DFT results

With r²SCAN+rVV10 shifted to the HSE06 gap, we obtain for rubidium copper antimonide (Rb5CuSb2) (R-3m) a calculated onset above band gap of 0.71 eV, an onset of direct absorption at 10 per μm of 2.33 eV, a direct absorption at 589 nm of 1.1 per μm and an efficiency of an ideal solar cell 0.5 μm thick by direct absorption of 15.5 %.
Calculations on Pb on Bi's site in AgBiCr2O8 (I-4) (in equilibrium with the phases into which the crystal would decompose) with r²SCAN with HSE06 band edges (remark: By its imaginary polar vibration the perfect crystal would distort at 0 K, and these numbers are for the undistorted form) yield a formation energy with Fermi level at valence band top (charge -1) of 1.96 eV.
Calculations on orthorhombic RuB2 with DFT-r2SCAN yield a mean phonon frequency (Ru) of 222 cm-1 and a mean phonon frequency (B) of 601 cm-1.
With AM05, we obtain for intermetallic YPd6Ga (P4/mmm) a density of states within about 0.2 eV of the Fermi level of 0.684 states/eV per atom.
Calculations on intermetallic Ca2Rh2In3 (C2/m) with DFT-r2SCAN yield a states at the Fermi level of 0.42 per eV per atom.
Calculations on intermetallic BaPt3Cu2 (P6/mmm) with DFT-r2SCAN yield a density of states within about 0.4 eV of the Fermi level of 0.484 states/eV per atom.
Calculations on a random alloy of Fe0.25Y0.75Pd3 (Pm-3m) with DFT-r2SCAN yield a mean nearest neighbour distances (Fe–Pd) of 2.79 Å and a mean nearest neighbour distances (Y–Pd) of 2.88 Å.
Calculations on barium nickel tin germanide (BaNiSnGe2) (I4mm) with DFT-r2SCAN yield a formation energy of -0.43 eV/atom.
Calculations on cesium sodium gold fluoride (CsNa4Au3F12) (Im-3) with DFT-r2SCAN yield a site moments (Au) of 0.38 μB and a site moments (F) of 0.06 μB.
With r²SCAN+D4, we obtain for As3Se4 (C2/m) a net magnetic moment of 0.00 μB/atom.
Calculations on interstitial Ti (Ti_i) diffusion in Ge (Fd-3m) (diamond-cubic, q = +1, unpaired electrons: 3) with DFT-r2SCAN yield a migration barrier (in all three dimensions) of 1.24 eV.
Calculations on C4H5ErN2O7S (P21/c) with r²SCAN+rVV10 yield a hole mass (along b) of 1.1 m_e and a hole mass (along c) of 2.4 m_e.
Calculations on the point defect Al_i in O0.6667Hf0.3333 glass (site-to-site average) with DFT-HSE06 (remark: this method missed its lab check; a learned potential made the glass; only 3 of 6 sites gave a value) yield a vertical level above valence band (charge +2 to +3) of 2.58 eV and a vertical level below conduction band (charge +2 to +3) of 3.03 eV.
Calculations on ZnSnAsP (Cc) with DFT-r2SCAN yield a shear modulus of 39.5 GPa, a Young's modulus of 99.2 GPa, a Poisson ratio of 0.26, a density of 5.04 g/cm³, a hydrostatic bulk modulus of 67.7 GPa and a universal anisotropy index of 0.55.
With DFT-r2SCAN, we obtain for intermetallic CaAuGa (Pnma) (sheared by +3.6% between the [001] and [100] axes) a density of states within about 0.4 eV of the Fermi level of 0.453 states/eV per atom, an energy relative to the unstrained cell of 2.042 meV/atom and a shear stress of 0.822 GPa.
Calculations on N on O's site in V2O5 (Cc) (site 4a at 0.33 0.5 0.32) with r²SCAN with HSE06 band edges (remark: further charges may be stable) yield a zero phonon line (hole capture at charge -1) of 1.56 eV, a relaxation energy (hole capture at charge -1) of 0.84 eV, a mean phonon energy (hole capture at charge -1) of 69 meV, a lower bound on the Huang Rhys factor (hole capture at charge -1) of 12.2, a classical barrier to nonradiative capture (hole capture at charge -1) of 0.15 eV and an emission peak if radiative (hole capture at charge -1) of 0.72 eV.
Calculations on lanthanum beryllium vanadium sulfide (La3BeVS7) (P63) with DFT-r2SCAN yield an elastic constant (C11) of 98.0 GPa, an elastic constant (C12) of 44.2 GPa, an elastic constant (C13) of 40.4 GPa, an elastic constant (C33) of 90.1 GPa and an elastic constant (C44) of 34.5 GPa.
Calculations on LaLuCu2O4 (P-3m1) with DFT-PBEsol yield a lowest optical phonon at the zone centre (negative if imaginary) of 24.31 cm⁻¹.
With DFT-r2SCAN, we obtain for LaAu5In (I-4m2) a plasma frequency of 4.65 eV, a rms Fermi velocity of 6.19 ×10⁵ m/s, a resistivity times mean free path of 15.2 ×10⁻¹⁶ Ω m², a lowest plasma frequency of 4.49 eV, a highest plasma frequency of 4.95 eV and a resistivity times mean free path along best axis of 14.2 ×10⁻¹⁶ Ω m².
Calculations on the point defect Bi_Sn in intermetallic Ba4CaAl5Sn (P-6m2) (sublattice concentration 1/4) with DFT-PBEsol yield a density of states within about 0.4 eV of the Fermi level of 0.383 states/eV per atom.
Calculations on TiNbCu4Al2 (P4/mmm) (+2% biaxial strain in the (001) plane) with DFT-PBEsol (remark: doubtful) yield an energy relative to the unstrained cell of 3.455 meV/atom.
Calculations on CuS2F (C2221) with r²SCAN+rVV10 yield a permittivity at 633 nm (ε1) of 0.95 and a permittivity at 633 nm (ε2) of 15.
Calculations on intermetallic MnCu3Al4 (P4/mmm) with DFT-r2SCAN yield a nearest neighbours (Cu–Al) of 2.54 Å and a nearest neighbours (Mn–Al) of 2.63 Å.
Calculations on PdSn on Si(111) with DFT-r2SCAN yield an interface energy of 0.57 J/m².